[PET-OMat-S (machine-learned potential)] magnesium mercury zinc telluride (MgHg₃ZnTe₅) (R3m): volume of the conventional unit cell (hexagonal axes) = 1049 Å³, number of atoms in the cell = 30, volume per atom = 34.96 Å³
[PET-OMAD-S (machine-learned potential)] CSi₂ (P3m1): volume of the conventional unit cell = 76.71 Å³, number of formula units Z = 2
[PET-MAD-S 1.6 (machine-learned potential)] Hg₂Mg₃S₂Te₃ (Imm2): volume of the conventional unit cell = 595.6 Å³, number of atoms in the cell = 20, volume per atom = 29.78 Å³
[DFT (PBEsol)] intermetallic Ni₈AgAu (P2/m): volume of the conventional unit cell (10 atoms) = 118.8 Å³
[SevenNet-0 (machine-learned potential)] potassium calcium tantalum oxide (KCaTa₂O₆) (Cmmm): volume of the conventional unit cell (20 atoms) = 260.4 Å³
[r2SCAN meta-GGA] MoS₃ (molybdenum(VI) sulfide) (Pm3̄m): volume of the conventional unit cell = 101.4 Å³, number of atoms in the cell = 4
[MACE-MPA-0 (machine-learned potential)] DyRbSe2 (R-3m): volume of the conventional unit cell (hexagonal axes) = 376.5 Å³, number of formula units Z = 3
[r2SCAN+rVV10] Ge₃N₄ (trigermanium tetranitride) (I4̄3d): volume of the conventional unit cell = 315.0 Å³, number of atoms in the cell = 28